* Co(H2PO2)Cl·H2O in Pbca: r2SCAN+U+rVV10 net magnetic moment μ 0.00 μB per atom
* Al3PtMg in P21/m: r2SCAN meta-GGA elastic constant C46 0.5 GPa
* IrCu2O5 in C2/c: PBEsol+DMFT maximum long-time d-shell magnetic moment in the paramagnetic phase 0.346 μB, largest instantaneous d-shell moment m_inst 0.923 μB
* AuPt3Sr2As4 in P-4m2: r2SCAN meta-GGA dNN(Pt–As) 2.48 Å, dNN(Au–As) 2.65 Å, dNN(Sr–As) 3.37 Å